First-principles data

At the HSE06 with spin–orbit coupling level, mobile holes (h⁺) in triclinic lithium molybdenum oxide Li$_4$MoO$_5$ in P$\bar{1}$ shows a Seebeck coefficient α for a doping density of 1e+18/cm³ at 900 K of 847 μV K⁻¹, a Seebeck coefficient α for a doping density of 1e+19/cm³ at 900 K of 649 μV K⁻¹, a Seebeck coefficient α for a doping density of 1e+20/cm³ at 900 K of 450 μV K⁻¹ and a Seebeck coefficient α for a doping density of 1e+21/cm³ at 900 K of 252 μV K⁻¹. At the r²SCAN with spin–orbit coupling level, mobile holes (h⁺) in monoclinic silver selenite in P2$_1$/c shows a Seebeck coefficient α for a doping density of 1e+18/cm³ at 900 K of 848 μV K⁻¹, a Seebeck coefficient α for a doping density of 1e+19/cm³ at 900 K of 649 μV K⁻¹, a Seebeck coefficient α for a doping density of 1e+20/cm³ at 900 K of 451 μV K⁻¹ and a Seebeck coefficient α for a doping density of 1e+21/cm³ at 900 K of 254 μV K⁻¹.